Computed values

1. Hf₄AlCN₄ (I4mm, tetragonal): MACE-MPA-0 (machine-learned potential) volume of the conventional unit cell 227.8 Å³, number of atoms in the cell 20
2. HfSn₄S₆Se₄ (P3m1, trigonal): r2SCAN+D3(BJ) volume of the conventional unit cell (15 atoms) 360.8 Å³
3. Ta₃NbC₂ (P3m1, trigonal): GGA-PBEsol volume of the conventional unit cell 81.98 Å³, number of formula units Z 1
4. ReRh₃ (P6₃/mmc, hexagonal): r²SCAN volume of the conventional unit cell (Z = 2) 110.8 Å³
5. H3CdSI3 (P1): r2SCAN+D3(BJ) volume of the conventional unit cell 231.5 Å³, number of atoms in the cell 8
6. boron nitride (Fmm2, orthorhombic): vdW-DF3-opt1 volume of the conventional unit cell (8 atoms) 71.34 Å³
7. LaAg₃O₆ (P2₁/m, monoclinic): r²SCAN volume of the conventional unit cell (Z = 2) 273.8 Å³
8. LaMnPt (Pnma): r²SCAN volume of the conventional unit cell (12 atoms) 267.0 Å³
9. Ta₂Ir₂GaSb (I4̄2d, tetragonal): r2SCAN+rVV10 volume of the conventional unit cell 449.8 Å³, number of atoms in the cell 24, volume per atom 18.74 Å³
10. Y₂CoAl₈ (P4/mmm, tetragonal): rSCAN volume of the conventional unit cell 195.4 Å³, number of atoms in the cell 11, volume per atom 17.76 Å³
11. NaAlSiO4 (I-4): SevenNet-0+D3(BJ) (machine-learned potential) volume of the conventional unit cell (Z = 2) 187.2 Å³
12. nitromagnesite (Mg(NO₃)₂·6H₂O): r2SCAN+rVV10 volume of the conventional unit cell 482.2 Å³, number of formula units Z 2, volume per atom 8.930 Å³